Computed values

triclinic Ba$_{16}$BeMn$_7$I$_{48}$ in No. 2 by r²SCAN+U+rVV10 (remark: the magnetic order is undecided) => largest atomic moment 4.61 μB, magnetisation 0.02 T, lead of parallel spins over the best other order -1 meV per magnetic atom
CuAl3O6 in Cm by r²SCAN+U => largest atomic moment 1.05 μB, magnetisation 0.00 T, lead of parallel spins over the best other order -3 meV per magnetic atom
orthorhombic BaIn in No. 63 by r²SCAN+rVV10 => largest atomic moment 0.14 μB, magnetisation 0.00 T, size of the spin polarisation at Fermi level 0.00 %, lead of parallel spins over the best other order -36 meV per magnetic atom
orthorhombic CuPd$_2$F$_6$ in No. 61 by DFT-r2SCAN => largest atomic moment 1.37 μB, magnetisation 0.00 T, lead of parallel spins over the best other order -66 meV per magnetic atom